Simulation summary

| crystal | symmetry | system | observed | theory | remark | result |
|---|---|---|---|---|---|---|
| Lu2WO6 | P212121 | Mg on Lu's site, site 4a at 0.01 0.1 0.47 | - | r²SCAN with HSE06 band edges | - | no-phonon line energy for electron trapping by the defect in charge state 0 3.86 eV; lattice reorganization energy λ (e⁻ capture, initial q = 0) 1.48 eV; mean phonon energy ħω for electron capture at q = 0 47 meV; S (Huang–Rhys, lower bound) for e⁻ capture at q = 0 31.9; classical ΔEb for nonradiative electron capture at charge 0 0.95 eV; emission peak energy for radiative electron capture in charge state 0 2.38 eV |
| ZnV2O6 | P-31m | - | - | r2SCAN | - | average atomic basin volume of zinc from Bader analysis 8.7 Å3; average atomic basin volume of vanadium from Bader analysis 6.1 Å3; average atomic basin volume of oxygen from Bader analysis 11.5 Å3 |
| tetragonal lithium gold indium telluride (LiAuIn₂Te₄) | I4̄2m, no. 121 | - | - | r²SCAN+rVV10 | - | energy separation between the two highest valence bands 0.00 eV |
| rhombohedral Sc₂SbTe | R3̄m, no. 166 | - | - | HISS | - | electronic DOS in a window of about ±0.4 eV centered on the Fermi energy 0.410 states/eV per atom |
| luberoite (Pt₅Se₄) | - | - | formation enthalpy -241.67 kJ/mol | BLYP | - | formation energy -0.3 eV atom⁻¹ |
| Ta2Au | P42/mnm | (001) surface, ending in half a plane of Ta over Ta6Au5 | - | r2SCAN | - | outward shift δz of outer Ta atoms with respect to mid-slab -0.25 angstrom |
| orthorhombic HBiSe₂O₆ | Cmc2₁, no. 36 | atomically thin sheet, 2 ML | - | rVV10 | - | cleavage energy 0.2 J m-2 |
| monoclinic silver palladium scandium oxide (Ag₃PdSc₃O₈) | C2/m, no. 12 | - | - | r2SCAN | - | u_rms(Ag) along a at 298 K 0.140 angstrom; r.m.s. amplitude of vibration of silver parallel to the b axis at 298 K 0.133 angstrom; root mean square atomic displacement (Ag, ∥ c, 298 K) 0.105 angstrom; u_rms(Pd) along a at 298 K 0.063 angstrom; r.m.s. amplitude of vibration of palladium parallel to the b axis at 298 K 0.062 angstrom; root mean square atomic displacement (Pd, ∥ c, 298 K) 0.081 angstrom |
| orthorhombic zinc hydroxide | P2₁2₁2₁, no. 19 | - | refractive index 1.5796 (at 589 nm, greatest principal value), refractive index 1.5777 (at 589 nm, middle principal value) | r2SCAN | - | refractive index for polarisation parallel to the a-axis 1.611; nb 1.609; index of refraction for c-polarized light 1.610 |
| monoclinic rubidium uranium neptunium selenide (Rb₃U₂NpSe₆) | C2/m, no. 12 | 237Np Mössbauer spectroscopy | - | r²SCAN+rVV10 | - | isomeric shift of Np referred to NpAl₂ 26 mm/s |
| PrZr2F11 | Ibam | - | - | r2SCAN | - | distance between the nearest zirconium and fluorine atoms 2.03 angstrom; distance between the nearest praseodymium and fluorine atoms 2.39 angstrom |
| KBaBi | P63/mmc | - | - | r²SCAN shifted to the HSE06 gap + SOC | - | no(589 nm) 3.85; refractive index for 589 nm light polarised parallel to the c-axis 3.50 |
| ZrTi4Ir5 | P4/mmm | - | - | r2SCAN | - | product of resistivity and electron mean free path along the least favourable axis 12.8 ×10⁻¹⁶ Ω m² |
| orthorhombic CuAl₇ intermetallic | Cmmm, no. 65 | - | - | r²SCAN+D3(BJ)+SOC | - | electronic DOS in a window of about ±0.2 eV centered on the Fermi energy 0.316 states/eV per atom |
| tetragonal lanthanum palladium phosphide (La₂Pd₄P₃) | I4̄m2, no. 119 | (100) surface plane, 6.2 Å thin film | - | HSE06 | - | calculated energy band gap 0.0 eV |
| CuAu-I ordered In₀.₅Ga₀.₅As | P4̄m2, no. 115 | V_Ga–Be_Ga center, alloy in an ordered configuration | - | HSE06 | Be_Ga–v_Ga can rearrange into a lower defect | M_tot (q = -3) 1 μ_B |
| tetragonal barium rhodium tin antimonide (Ba₂Rh₄SnSb₃) | P4̄m2, no. 115 | - | - | r2SCAN | - | Sn 5p PDOS per atom integrated over occupied states 2.7; barycentre of the filled part of the Sn 5p band referenced to the Fermi energy -2.94 eV; Sb 5s PDOS per atom integrated over occupied states 1.6; barycentre of the filled part of the Sb 5s band referenced to the Fermi energy -9.87 eV; Sb 5p PDOS per atom integrated over occupied states 3.6; barycentre of the filled part of the Sb 5p band referenced to the Fermi energy -3.44 eV |
| α-lanthanum | - | - | - | r2SCAN | - | reflectivity at 450 nm 71 %; reflectivity at 550 nm 75 %; reflectivity at 633 nm 73 %; reflectivity at 650 nm 73 % |
| amorphous La52Al21Lu16Sc11 oxide | - | - | - | r²SCAN with HSE06's shift | a learned potential made the glass | calculated Tauc-plot optical bandgap 5.265 eV; real part of the refractive index at 633 nm 1.986 |
| hexagonal Y₃PdIn₂Al₃ intermetallic | P6̄2m, no. 189 | - | - | r2SCAN | - | interband imaginary permittivity ε″ at 3 eV 13; interband imaginary permittivity ε″ at 5 eV 7.7 |
| cubic strontium titanium ruthenium oxide (Sr₂TiRuO₆) | Fm3̄m, no. 225 | - | - | r2SCAN | - | distance between the nearest titanium and oxygen atoms 1.95 angstrom; distance between the nearest ruthenium and oxygen atoms 1.97 angstrom; distance between the nearest strontium and oxygen atoms 2.77 angstrom |
| Y2Pt2Bi | P4/mbm | - | - | PET-OMAD-S (machine-learned potential) | - | incompressibility 102 GPa |
| Sm6MoO12 | R-3 | - | - | r2SCAN | 4f moments left out | net spin moment 0.0 μB/atom |
| rhombohedral cesium cadmium nitrite | R3, no. 146 | - | - | r²SCAN shifted to the HSE06 gap | - | direct absorption onset at α = 1 μm⁻¹ 4.33 eV; calculated absorption edge offset above Eg 0.07 eV; direct absorption onset at α = 10 μm⁻¹ 5.15 eV; optical absorption coefficient for vertical transitions at a wavelength of 589 nm 0.00 per μm; photovoltaic efficiency limit of a 0.5 μm film from direct optical transitions 0.0 % |